Calculations on SrInAs (Pnma, no. 62) with HSE06 yield a bandgap calculated with spin–orbit coupling (SOC) of 0.00 eV.
Calculations on BaAuAs2 (Cmcm, no. 63) with HSE06 yield a bandgap calculated with spin–orbit coupling (SOC) of 0.00 eV.
With HSE06, we obtain for Y2Ni3PtAs4 (P-4m2, no. 115) a bandgap calculated with spin–orbit coupling (SOC) of 0.00 eV.
Calculations on Ti2RuPt (P4/mmm, no. 123) with r2SCAN yield a bandgap calculated with spin–orbit coupling (SOC) of 0.00 eV.
With r2SCAN, we obtain for NbPt12Al3 (P4/mmm) a bandgap calculated with spin–orbit coupling (SOC) of 0.00 eV.
With r2SCAN, we obtain for Pt9ZnAl2 (P4/mmm, no. 123) a bandgap calculated with spin–orbit coupling (SOC) of 0.00 eV.
Calculations on BiF4 (I41/amd, no. 141) with r2SCAN yield a bandgap calculated with spin–orbit coupling (SOC) of 0.00 eV.
Calculations on NbVCoPt (Pmmm, no. 47) with r2SCAN yield a bandgap calculated with spin–orbit coupling (SOC) of 0.00 eV.
Calculations on Sr2IrCu3Sn4 (P-4m2) with r2SCAN yield a bandgap calculated with spin–orbit coupling (SOC) of 0.00 eV.
With r2SCAN, we obtain for HfZrFeRu (F-43m, no. 216) a bandgap calculated with spin–orbit coupling (SOC) of 0.00 eV.
With HSE06, we obtain for Sr3Rh2Bi4 (C2/m, no. 12) a bandgap calculated with spin–orbit coupling (SOC) of 0.00 eV.
Calculations on Zr2Ru5SnSi2 (P4/mbm, no. 127) with r2SCAN yield a bandgap calculated with spin–orbit coupling (SOC) of 0.00 eV.
Calculations on Ti5PtZn4 (P4/mmm) with r2SCAN yield a bandgap calculated with spin–orbit coupling (SOC) of 0.00 eV.
Calculations on ordered Sr0.25Ca0.75Pt (P4/mmm, no. 123) with r2SCAN yield a bandgap calculated with spin–orbit coupling (SOC) of 0.00 eV.